First-principles data

Within r²SCAN+rVV10, SnMo2Se5 (P1, no. 1) is found to have a calculated minimum direct band gap of 0.79 eV.